DFT results

Formula  Space group  Case  Functional  Remark  Result
BaIrNiAu  R3m  on the lattice of BaIrNiCu  DFT (PBEsol)  -  mean density of states in a window of roughly ±0.2 eV centred on E_F 0.640 states/eV per atom; average Fermi velocity 3.026 10⁵ m/s; directionally averaged bare plasma frequency 3.088 eV; in-plane Drude plasma frequency 3.471 eV; c-axis Drude plasma frequency 2.124 eV; (ρλ)_avg over directions 22.59 10⁻¹⁶ Ω m²
tetragonal NiPt2Fe  P4/mmm  biaxially strained by +1.5% in the (001) plane, cell otherwise fixed  HISS  -  mean density of states in a window of roughly ±0.2 eV centred on E_F 0.203 states/eV per atom; spin polarization near E_F -31.20 %; largest on-site spin moment 3.772 Bohr magnetons
rhombohedral TaZrHfSe6  R3  isolated sheet, layer count 2  BEEF-vdW  -  mean density of states in a window of roughly ±0.2 eV centred on E_F 0.427 states/eV per atom
FeMn3Ni3  R3m  -0.8% uniaxial strain along [0001]  DFT (PBEsol)  -  mean density of states in a window of roughly ±0.2 eV centred on E_F 1.498 states/eV per atom; strain energy 0.945 meV per atom; uniaxial stress (tension positive) -3.836 GPa
rhombohedral Ge9C  R3m  -  vdW-DF-cx  -  mean density of states in a window of roughly ±0.2 eV centred on E_F 0.088 states/eV per atom
tetragonal Ni5Sc4Y  P4/mmm  -  DFT (PBEsol)  doubtful  mean density of states in a window of roughly ±0.2 eV centred on E_F 0.615 states/eV per atom
tetragonal PtB  P4/nmm  -  DFT (r2SCAN)  -  mean density of states in a window of roughly ±0.2 eV centred on E_F 0.403 states/eV per atom; directionally averaged bare plasma frequency 6.856 eV; in-plane Drude plasma frequency 7.604 eV; c-axis Drude plasma frequency 5.039 eV; (ρλ)_avg over directions 8.444 10⁻¹⁶ Ω m²; ρλ perpendicular to the c-axis 7.158 10⁻¹⁶ Ω m²
rhombohedral Y5N4  R-3m  -  HSE06+D3(BJ)  -  mean density of states in a window of roughly ±0.2 eV centred on E_F 0.252 states/eV per atom
orthorhombic Nb2TaGe6  C222  -  DFT (r2SCAN)  -  mean density of states in a window of roughly ±0.2 eV centred on E_F 0.366 states/eV per atom
rhombohedral Ba2SiAl  R3m  keeping the Ba2GaAl lattice  DFT (PBEsol)  -  mean density of states in a window of roughly ±0.2 eV centred on E_F 1.014 states/eV per atom; average Fermi velocity 3.306 10⁵ m/s; directionally averaged bare plasma frequency 3.227 eV; in-plane Drude plasma frequency 3.689 eV; c-axis Drude plasma frequency 2.007 eV; (ρλ)_avg over directions 18.03 10⁻¹⁶ Ω m²
tetragonal ZnCo2V  P4/mmm  +3% shear, axes [110] and [001]  hybrid DFT (HSE06)  -  mean density of states in a window of roughly ±0.2 eV centred on E_F 0.574 states/eV per atom; average Fermi velocity 2.933 10⁵ m/s; strain energy 2.708 meV per atom; stress in shear 2.572 GPa
B1 YSe  -  uniaxial ε_[001] = +1.6%, ε_⊥ = 0  hybrid DFT (HSE06)  -  mean density of states in a window of roughly ±0.2 eV centred on E_F 0.454 states/eV per atom; average Fermi velocity 9.178 10⁵ m/s; strain energy 3.455 meV per atom; uniaxial stress (tension positive) 2.924 GPa